Calculated properties

With r²SCAN+rVV10 with HSE06 band edges, we obtain for a substitutional Dy impurity at the Cd site (Dy_Cd) in CsErCdTe3 (Cmcm) (in the growth environment that most promotes this defect) (remark: further charges may be stable) a formation energy (EF = Eg/2) of 1.25 eV.